DFT results

Q: What does r²SCAN+rVV10 give for C6H3FeN2O5 in C2/c, No. 15?
A: The conventional cell volume is 1364 Å³, the number of formula units Z is 8 and the volume per atom is 10.03 Å³.

Task: estimate the DFT (r2SCAN) result for Ta5Mo4Mn in P4/mmm, No. 123.
Answer: conventional cell volume (Z = 1) 161.8 Å³

Task: estimate the DFT (r2SCAN) result for AcPd2F8 in Immm, No. 71.
Answer: conventional cell volume 323.4 Å³ and number of atoms in the cell 22

Q: What does DFT (r2SCAN) give for LiTiON in Pmmn?
A: The conventional cell volume is 88.72 Å³, the number of atoms in the cell is 8 and the volume per atom is 11.09 Å³.

Task: estimate the rVV10 result for C10H18Br2N4S2Sn in P-1, No. 2.
Answer: conventional cell volume (37 atoms) 415.0 Å³

Task: estimate the r²SCAN+rVV10 result for In2Sn2O5 in P2_1/c, No. 14.
Answer: conventional cell volume (Z = 8) 1170 Å³

Task: estimate the BEEF-vdW result for A-type yttrium(III) oxide in P-3m1, No. 164.
Answer: conventional cell volume (5 atoms) 69.55 Å³

Q: What does DFT (r2SCAN) give for Ag2In3 in C2/m, No. 12?
A: The conventional cell volume is 218.5 Å³, the number of formula units Z is 2 and the volume per atom is 21.85 Å³.

Task: estimate the rVV10 result for HfZrCl4 in Pm.
Answer: conventional cell volume (6 atoms) 129.3 Å³ and volume per atom 21.54 Å³

Q: What does r²SCAN+rVV10 give for ordered Mg0.5Hg0.5Se0.5S0.5 in R3m, No. 160?
A: The conventional cell volume (hexagonal axes, 12 atoms) is 307.9 Å³.

Task: estimate the DFT (r2SCAN) result for Ba3MgSn3 in C2/m, No. 12.
Answer: conventional cell volume (28 atoms) 1030 Å³

Task: estimate the DFT-LDA result for AlGa2N3 in Cc.
Answer: conventional cell volume 260.0 Å³, number of formula units Z 4 and volume per atom 10.83 Å³

Task: estimate the PET-OMat-S (machine-learned potential) result for Li3Zn in Fm-3m, No. 225.
Answer: conventional cell volume (Z = 4) 261.5 Å³

Task: estimate the DFT (r2SCAN) result for CsBrF4 (caesium tetrafluorobromate) in Immm, No. 71.
Answer: conventional cell volume 471.8 Å³ and number of formula units Z 4

Task: estimate the hybrid DFT (HSE06) result for Fe3Ni2 in I4/mmm, No. 139.
Answer: conventional cell volume (10 atoms) 118.2 Å³

Task: estimate the PET-MAD-S 1.6 (machine-learned potential) result for SrAl4 in I4/mmm, No. 139.
Answer: conventional cell volume 221.8 Å³ and number of formula units Z 2